DFT results

MgAg6In2 (P42/mnm) was studied in DFT (r2SCAN), where its enthalpy of formation equals -0.08 eV/atom.
hexagonal In1 Ni1 Ti1 (P63/mmc, hexagonal) was studied in MACE-MPA-0 (machine-learned potential), where its enthalpy of formation equals -0.24 eV/atom.